DFT results

Compound & Symmetry & Method & Shortest distance from Cu to its first shell of neighbours [Å] & Longest distance from Cu to its first shell of neighbours [Å] \\
\hline
AgCu₂Al & Pm & r2SCAN meta-GGA & 2.531 & 2.782 \\